CaPd$_3$ZnAl (P2/m); PBEsol; cell volume: 103.0 Å³; number of formula units Z: 1
PSeCl (P3m1); LDA; unit cell volume (3 atoms): 62.23 Å³
Li2Ge (P6/mmm); r2SCAN; cell volume V (Z = 1): 44.28 Å³
Pb$_2$Ge$_3$SeTe$_4$ (Imm2); r2SCAN; unit-cell volume (20 atoms): 611.1 Å³; volume per atom: 30.56 Å³
gray As; r2SCAN+rVV10; conventional cell volume (hexagonal axes, 6 atoms): 131.4 Å³; volume per atom: 21.90 Å³
PbSnSe$_2$ (Amm2); LDA; unit cell volume (8 atoms): 206.9 Å³
Ta5B3 (I4/mcm); PBE; volume of the unit cell: 425.0 Å³; number of formula units Z: 4; volume per atom: 13.28 Å³
BaSrHfTiO$_6$ (P4$_2$/mmc); SevenNet-l3i5 (machine-learned potential); volume of the conventional unit cell: 272.4 Å³; number of atoms in the cell: 20
Ag$_2$SnBr$_6$ (Fm$\bar{3}$m); PBEsol; volume of the unit cell: 1032 Å³; number of atoms in the cell: 36; volume per atom: 28.68 Å³
CaLaZnNbN4 (I-4); r2SCAN; cell volume V: 237.3 Å³; number of atoms in the cell: 16; volume per atom: 14.83 Å³
NaCrO$_2$ (C2/m); PET-OMat-S (machine-learned potential); unit cell volume (8 atoms): 86.00 Å³
CuHg$_2$Be$_2$GaTe$_6$ (P222$_1$); r2SCAN+rVV10; conventional cell volume (24 atoms): 658.6 Å³; volume per atom: 27.44 Å³
MgHSCl (Pmn2$_1$); r2SCAN; cell volume (Z = 2): 139.9 Å³
Pb2AlNbO6 (Pmm2); SCAN+rVV10; cell volume V: 121.8 Å³; number of atoms in the cell: 10; volume per atom: 12.18 Å³
K$_2$InCl$_5$ (C2); PBEsol; conventional cell volume (16 atoms): 546.9 Å³; volume per atom: 34.18 Å³
MnGe$_2$ (I4/mcm); r2SCAN; unit cell volume: 182.4 Å³; number of formula units Z: 4; volume per atom: 15.20 Å³
NH4CaBr3 (Pnma); r2SCAN+rVV10; unit cell volume: 646.2 Å³; number of atoms in the cell: 36
antiperovskite Sr$_3$PbO (Pm$\bar{3}$m); PET-MAD-S 1.6 (machine-learned potential); volume of the conventional unit cell: 138.0 Å³; number of atoms in the cell: 5; volume per atom: 27.60 Å³
KAu$_2$As (I$\bar{4}$2d); PBEsol; volume of the conventional unit cell: 501.9 Å³; number of atoms in the cell: 16; volume per atom: 31.37 Å³
Ga$_4$Al$_2$As$_3$NP$_2$ (C2); PET-OMAD-S (machine-learned potential); unit cell volume: 465.3 Å³; number of atoms in the cell: 24
LiInMn$_2$Sn$_2$ (Imma); HSE06; conventional cell volume: 538.9 Å³; number of formula units Z: 4
L12 Ag3In (Pm-3m); r2SCAN; volume of the conventional unit cell: 73.60 Å³; number of atoms in the cell: 4
Cd$_3$GeAs$_2$S$_2$ (I$\bar{4}$m2); r2SCAN; volume of the conventional unit cell: 1621 Å³; number of atoms in the cell: 64
AlGaP$_2$ (P$\bar{4}$m2); GFN1-xTB (tight binding); unit-cell volume: 263.4 Å³; number of atoms in the cell: 12; volume per atom: 21.95 Å³
Cs2PoBr6 (Fm-3m); PBEsol; cell volume: 1318 Å³; number of atoms in the cell: 36; volume per atom: 36.62 Å³
BaCa$_3$Hg$_4$ (P4/mmm); r2SCAN; unit cell volume: 229.1 Å³; number of formula units Z: 1; volume per atom: 28.64 Å³
CePt2GaSi (P4/nmm); r2SCAN; unit cell volume: 184.0 Å³; number of formula units Z: 2; volume per atom: 18.40 Å³
Ca$_2$Cu$_3$InSn$_4$ (P$\bar{4}$m2); PET-OMat-S (machine-learned potential); cell volume (Z = 1): 230.7 Å³; volume per atom: 23.07 Å³
PtAg$_3$Cu$_4$ (R3m); PET-OMat-S (machine-learned potential); conventional cell volume (hexagonal axes): 351.5 Å³; number of formula units Z: 3
InBr$_2$I (P6$_3$/mmc); PBEsol (remark: doubtful: two programs disagree under PBEsol); unit cell volume: 358.5 Å³; number of formula units Z: 2; volume per atom: 44.82 Å³
CsZnF$_3$ (Pm$\bar{3}$m); SCAN; unit cell volume: 74.48 Å³; number of atoms in the cell: 5
PdNi$_3$Si$_8$ (Cmmm); SevenNet-0 (machine-learned potential); conventional cell volume: 337.6 Å³; number of formula units Z: 2; volume per atom: 14.07 Å³